First-principles data

compound & space group & functional & wire-grid polarizer extinction ratio at 193 nm [dB] & transmittance of the wire-grid polariser at a wavelength of 193 nm [%] \\
\hline
Na3Y2ScS6 & C2/m & Meep, on r²SCAN with the gap of HSE06 & 38.3 & 25 \\
LiSr$_{4}$Mg$_{7}$ON$_{7}$ & P3m1 & Meep, on r²SCAN with the gap of HSE06 & 43.1 & 28 \\